Calculated properties

r2SCAN meta-GGA predicts that RuSc10Zn3 (space group P6_3/mmc) has a Js of 0.064 T and a P(EF) of -21 %. r2SCAN meta-GGA gives CoIrSiTi (space group F-43m) a Js of 0.45 T. r2SCAN+rVV10 predicts that K4LiPa3Se8 (space group R-3m) has a Js of 0.10 T and a P(EF) of 100 %. r2SCAN+U predicts that La5Mo4O16 (space group P1) has a Js of 0.10 T. r2SCAN+rVV10 predicts that Eu2IP (space group R-3m) has a Js of 1.32 T and a P(EF) of 99 %. r2SCAN meta-GGA gives Ni6SbSe2 (space group I4mm) a Js of 0.081 T and a P(EF) of 16 %. r2SCAN meta-GGA predicts that Ce2N6PuSr3 (space group C2/m) has a Js of 0.23 T. r2SCAN meta-GGA predicts that SeSn3Y5 (space group P6_3/mcm) has a Js of 0.013 T and a P(EF) of 12 %. r2SCAN+rVV10 gives SrEuI4 (space group P2/m) a Js of 0.30 T. r2SCAN meta-GGA gives Fe4Co8GaSi3 (space group R-3m) a Js of 1.51 T and a P(EF) of 100 %. r2SCAN meta-GGA predicts that Mn2NbV (space group Pmma) has a Js of 0.27 T and a P(EF) of 18 %. r2SCAN meta-GGA gives CrEuO4 (space group I4_1/amd) a Js of 0.95 T and a P(EF) of 100 %.